Computed values

| crystal | symmetry | theory | result |
|---|---|---|---|
| W2V2Ge3Si5 | Pm | PET-MAD-S 1.6 (machine-learned potential) | cell volume V 162.7 Å³; number of formula units Z 1 |
| Sm2(CN2)3 | R-3c | r2SCAN meta-GGA | unit cell volume (hexagonal axes) 1155 Å³; number of atoms in the cell 66; volume per atom 17.50 Å³ |
| Mn3AgO4 | R-3c | PBE+U | unit cell volume (hexagonal axes, 48 atoms) 573.6 Å³ |
| ordered Mg0.25Zn0.75O | Cm | HSE06 hybrid DFT | unit cell volume (16 atoms) 190.4 Å³ |
| Na2AcOsO6 | P21/c | r2SCAN meta-GGA | unit cell volume (20 atoms) 277.4 Å³ |
| Ta3Nb3Zn4 | Amm2 | r2SCAN meta-GGA | unit cell volume 328.3 Å³; number of formula units Z 2 |
| CsPbO6I | P312 | SevenNet-0 (machine-learned potential) | cell volume V 183.7 Å³; number of atoms in the cell 9 |
| Ta7Pd6 | R-3m | EAM (force field) | unit-cell volume (hexagonal axes) 679.7 Å³; number of atoms in the cell 39 |
| zinc-blende indium monobismuthide | - | r2SCAN meta-GGA | unit cell volume (8 atoms) 308.5 Å³ |
| CaTaVO6 | Cm | r2SCAN meta-GGA | volume of the conventional unit cell (Z = 2) 234.2 Å³ |
| europium hydride chloride | P4/nmm | r2SCAN meta-GGA | conventional cell volume (6 atoms) 111.6 Å³; volume per atom 18.60 Å³ |
| vanadium(IV) oxychloride | Imm2 | r2SCAN+U+rVV10 | unit-cell volume 298.1 Å³; number of atoms in the cell 16 |
| Ag2AlGaSe4 | Aem2 | SevenNet-l3i5 (machine-learned potential) | unit cell volume 828.6 Å³; number of atoms in the cell 32 |
| Ba4N2FCl | R-3m | r2SCAN meta-GGA | unit cell volume (hexagonal axes, Z = 3) 606.7 Å³ |
| molybdenum iron boride | P4/mbm | r2SCAN meta-GGA | unit cell volume 105.2 Å³; number of formula units Z 2 |
| ordered Si0.25Ge0.75N | Pm | r2SCAN meta-GGA | volume of the conventional unit cell (8 atoms) 111.7 Å³ |
| K4PbSi2Se6 | C2 | r2SCAN+rVV10 | unit cell volume (Z = 2) 760.8 Å³ |
| α-cristobalite silicon dioxide | - | r2SCAN meta-GGA | volume of the conventional unit cell (12 atoms) 172.6 Å³ |
| MgHgSnGeO6 | R3 | GGA-PBEsol | unit-cell volume (hexagonal axes) 342.5 Å³; number of formula units Z 3 |
| La6Zn2Al | Immm | r2SCAN meta-GGA | unit cell volume (36 atoms) 1114 Å³ |
| Heusler Ni2HfGa | - | AM05 | volume of the unit cell 215.4 Å³; number of formula units Z 4 |
| LiGd | P4/nmm | r2SCAN meta-GGA | unit cell volume 108.8 Å³; number of formula units Z 2; volume per atom 27.21 Å³ |
| CdBe2Se3 | Cc | r2SCAN meta-GGA | volume of the unit cell 491.3 Å³; number of formula units Z 4 |
| ruthenium monoboride | Cmcm | r2SCAN meta-GGA | conventional cell volume 77.28 Å³; number of formula units Z 4 |
| LaRh2O6 | P-31m | r2SCAN meta-GGA | unit cell volume (9 atoms) 120.0 Å³; volume per atom 13.33 Å³ |
| TiVS2 | P-31m | r2SCAN meta-GGA | cell volume V (Z = 3) 169.1 Å³ |
| barium triselenide | P4/mbm | rev-vdW-DF2 | cell volume V 222.2 Å³; number of formula units Z 2 |
| CuSnP | P-3m1 | r2SCAN+rVV10 | cell volume 1333 Å³; number of atoms in the cell 72; volume per atom 18.52 Å³ |
| Sr3Au2Mg2P4 | P-3m1 | r2SCAN meta-GGA | cell volume (Z = 1) 255.4 Å³ |
| Mg2Rh4Si3 | Cmce | r2SCAN meta-GGA | unit cell volume 526.3 Å³; number of atoms in the cell 36; volume per atom 14.62 Å³ |
| Ca3SbBO3 | P63/mmc | r2SCAN meta-GGA | unit-cell volume 291.5 Å³; number of atoms in the cell 16; volume per atom 18.22 Å³ |
| AgCd2InS4 | I-42m | r2SCAN meta-GGA | unit cell volume (16 atoms) 400.4 Å³; volume per atom 25.02 Å³ |